{"compound": "In2GaAl2N5", "space_group": "I-4m2", "method": "r2SCAN", "lowest optical-branch frequency at the BZ center (negative for an imaginary mode) [cm⁻¹]": 84.62, "average linear CTE at room temperature [10⁻⁶/K]": 3.255, "thermodynamic Grüneisen parameter γth at room temperature": 0.746, "constant-pressure heat capacity (Cp) at room temperature [J/(mol K)]": 174.8, "absolute entropy at 298.15 K [J/(mol K)]": 167.0}
{"compound": "BCLi", "space_group": "#194", "method": "r2SCAN", "isochoric molar heat capacity at 50 K [J/(mol K)]": 0.6, "isochoric molar heat capacity at 100 K [J/(mol K)]": 6.3, "isochoric molar heat capacity at 200 K [J/(mol K)]": 25.2, "isochoric molar heat capacity at 298 K [J/(mol K)]": 39.0, "isochoric molar heat capacity at 600 K [J/(mol K)]": 60.6, "isochoric molar heat capacity at 1000 K [J/(mol K)]": 69.0}
{"compound": "TaV5Ir2", "space_group": "P-4m2", "method": "r2SCAN", "E above hull [meV/atom]": 31, "energy of cohesion [eV per atom]": 6.22, "density of states at the Fermi energy [per eV per atom]": 0.47, "γ_bare [mJ/(mol K²)]": 8.88, "crystal density [g/cc]": 12.08, "spin-orbit-corrected formation energy per atom [eV per atom]": -0.541}
{"compound": "Au3Hf2Pd3", "space_group": "#155", "method": "r2SCAN", "E above hull [meV/atom]": 50, "energy of cohesion [eV per atom]": 5.07, "density of states at the Fermi energy [per eV per atom]": 0.41, "γ_bare [mJ/(mol K²)]": 7.68, "crystal density [g/cc]": 15.29, "spin-orbit-corrected formation energy per atom [eV per atom]": -0.670}
{"compound": "Nd(OH)2Cl", "space_group": "P21/m", "method": "r2SCAN", "vibrational entropy at 50 K [J/(mol K)]": 9.0, "vibrational entropy at 100 K [J/(mol K)]": 31.2, "vibrational entropy at 200 K [J/(mol K)]": 76.8, "vibrational entropy at 298 K [J/(mol K)]": 114.0, "vibrational entropy at 600 K [J/(mol K)]": 193.8, "vibrational entropy at 1000 K [J/(mol K)]": 259.2}
{"compound": "LaRuSn2", "space_group": "#63", "method": "r2SCAN", "E above hull [meV/atom]": 18, "energy of cohesion [eV per atom]": 4.77, "density of states at the Fermi energy [per eV per atom]": 0.51, "γ_bare [mJ/(mol K²)]": 4.80, "crystal density [g/cc]": 8.40, "spin-orbit-corrected formation energy per atom [eV per atom]": -0.579}
{"compound": "AlCNb2 MAX phase", "space_group": "#194", "method": "PBEsol+DMFT", "linear specific heat coefficient γ [mJ/(mol K²)]": 4.532, "experimental value": "Sommerfeld coefficient = 6 mJ/(mol K²) (MAX phase, low-temperature heat capacity)"}
{"compound": "CuGa5Mg", "space_group": "#123", "method": "r2SCAN", "E above hull [meV/atom]": 86, "energy of cohesion [eV per atom]": 2.85, "density of states at the Fermi energy [per eV per atom]": 0.32, "γ_bare [mJ/(mol K²)]": 5.32, "crystal density [g/cc]": 6.07}
{"compound": "Cu2Sb", "space_group": "#129", "method": "r2SCAN", "vibrational entropy at 50 K [J/(mol K)]": 16.2, "vibrational entropy at 100 K [J/(mol K)]": 47.4, "vibrational entropy at 200 K [J/(mol K)]": 91.8, "vibrational entropy at 298 K [J/(mol K)]": 120.3, "vibrational entropy at 600 K [J/(mol K)]": 171.6, "vibrational entropy at 1000 K [J/(mol K)]": 209.7, "experimental value": "standard entropy = 30.23 cal/(mol K) (298 K)"}
{"compound": "Ge3NiPt4Y2", "space_group": "#115", "method": "r2SCAN", "E above hull [meV/atom]": 60, "energy of cohesion [eV per atom]": 5.60, "density of states at the Fermi energy [per eV per atom]": 0.63, "γ_bare [mJ/(mol K²)]": 14.7, "crystal density [g/cc]": 11.46, "spin-orbit-corrected formation energy per atom [eV per atom]": -0.862}
{"compound": "AgCo2Ni3", "space_group": "#123", "system": "(001) plane strained biaxially by +0.75%", "method": "PBEsol+DMFT", "linear specific heat coefficient γ [mJ/(mol K²)]": 160.08}
{"compound": "Co2ScZr3", "space_group": "#26", "method": "r2SCAN", "E above hull [meV/atom]": 106, "energy of cohesion [eV per atom]": 5.22, "density of states at the Fermi energy [per eV per atom]": 0.93, "γ_bare [mJ/(mol K²)]": 13.08, "crystal density [g/cc]": 6.34}